Calculated properties

[r2SCAN with HSE06 band edges] P2O5 [Fdd2], F on O's site, site 16b at 0.08 0.31 0.02: emission bandwidth at 300 K for hole capture by a center of charge -1 = 0.96 eV
[HSE06+BSE] alpha-CF4 [C2/c], at 1.5 GPa: Eb^exc of the direct-exciton ground state = 3.386 eV, energy of the lowest optically active exciton = 9.838 eV, RI at 589 nm (incl. excitons) = 1.372